- RbNbSe2 (space group P63/mmc): G0W0 from r²SCAN, with spin-orbit coupling where it matters, averaged at 300 K, over all directions G0W0 avg. electron mass m* 0.79 mₑ